DFT results

Compound	Symmetry	Theory	Result
Y3RhIr2ZnSn2	Amm2, No. 38	DFT (r2SCAN)	states at the Fermi level per eV per atom of its element (Y 4d) 0.67; states at the Fermi level per eV per atom of its element (Rh 4d) 0.41; states at the Fermi level per eV per atom of its element (Ir 5d) 0.37; states at the Fermi level per eV per atom of its element (Zn 3d) 0.009; states at the Fermi level per eV per atom of its element (Sn 5s) 0.030; states at the Fermi level per eV per atom of its element (Sn 5p) 0.52
Sr2AuZn3	Fmmm, No. 69	DFT (r2SCAN)	states at the Fermi level per eV per atom of its element (Sr 4d) 0.77; states at the Fermi level per eV per atom of its element (Au 5d) 0.047; states at the Fermi level per eV per atom of its element (Zn 3d) 0.006
Ta2Rh3Ir3	Pmmm, No. 47	DFT (r2SCAN)	states at the Fermi level per eV per atom of its element (Ta 5d) 0.14; states at the Fermi level per eV per atom of its element (Rh 4d) 0.37; states at the Fermi level per eV per atom of its element (Ir 5d) 0.38
HfTeSe	P3m1, No. 156	r²SCAN+rVV10	states at the Fermi level per eV per atom of its element (Hf 5d) 0.062; states at the Fermi level per eV per atom of its element (Te 5s) 0.001; states at the Fermi level per eV per atom of its element (Te 5p) 0.014; states at the Fermi level per eV per atom of its element (Se 4p) 0.015
Mn2FeRu	F-43m, No. 216	DFT (r2SCAN)	states at the Fermi level per eV per atom of its element (Mn 3d) 0.56; states at the Fermi level per eV per atom of its element (Fe 3d) 1.34; states at the Fermi level per eV per atom of its element (Ru 4d) 0.51
Gd3Pt4	R-3, No. 148	DFT (r2SCAN)	states at the Fermi level per eV per atom of its element (Gd 5d) 0.43; states at the Fermi level per eV per atom of its element (Gd 4f) 0.017; states at the Fermi level per eV per atom of its element (Pt 5d) 0.10
Zr6FeZn5	Immm	DFT (r2SCAN)	states at the Fermi level per eV per atom of its element (Zr 4d) 0.88; states at the Fermi level per eV per atom of its element (Fe 3d) 0.74; states at the Fermi level per eV per atom of its element (Zn 3d) 0.011
Fe2Co5Ge	Pbam, No. 55	DFT (r2SCAN)	states at the Fermi level per eV per atom of its element (Fe 3d) 0.28; states at the Fermi level per eV per atom of its element (Co 3d) 0.64; states at the Fermi level per eV per atom of its element (Ge 4s) 0.050; states at the Fermi level per eV per atom of its element (Ge 4p) 0.21